Formula & Symmetry & Theory & Remark & Result \\
\hline
Al2GaBAs4 & P-42m & DFT (LDA) & - & unit-cell volume (8 atoms) 158.9 Å³; volume per atom 19.86 Å³ \\
Re$_2$O$_7$ & #19 & HSE06+D3 & D3 may have made this false & unit-cell volume (72 atoms) 1027 Å³; volume per atom 14.26 Å³ \\
ordered Sn$_{0.5}$Ge$_{0.5}$ & #216 & PET-OMAD-S (machine-learned potential) & - & unit-cell volume (8 atoms) 228.1 Å³ \\
BaSrBi & #129 & r²SCAN+rVV10 & - & unit-cell volume (6 atoms) 251.3 Å³ \\
LaYNi$_2$O$_5$ & #6 & DFT (r2SCAN) & - & unit-cell volume 221.1 Å³; number of formula units Z 2; volume per atom 12.28 Å³ \\
half-Heusler ErPdSb & - & DFT (r2SCAN) & - & unit-cell volume (12 atoms) 277.1 Å³; volume per atom 23.09 Å³ \\
MnVCo4Sn6 & Immm & DFT (r2SCAN) & - & unit-cell volume (Z = 2) 439.1 Å³; volume per atom 18.30 Å³ \\
CsHg$_2$I$_5$ & #155 & r²SCAN+rVV10 & - & unit-cell volume (hexagonal axes) 1044 Å³; number of formula units Z 3 \\
Li4MnSn2Se7 & Cc & r²SCAN+rVV10 & - & unit-cell volume 1407 Å³; number of atoms in the cell 56; volume per atom 25.13 Å³ \\
Co$_3$AuO$_6$ & #12 & r²SCAN+U & - & unit-cell volume 213.2 Å³; number of atoms in the cell 20; volume per atom 10.66 Å³ \\
WCrSiN & #25 & DFT (PBE) & - & unit-cell volume 47.51 Å³; number of formula units Z 1; volume per atom 11.88 Å³ \\
In2GaN3 & Cm & PET-OMAD-S (machine-learned potential) & - & unit-cell volume 337.2 Å³; number of atoms in the cell 24; volume per atom 14.05 Å³ \\